{"formula": "monoclinic PbGdFeTiO6", "sg": "Pc, No. 7", "xc": "DFT-r2SCAN", "bulk modulus [GPa]": 182}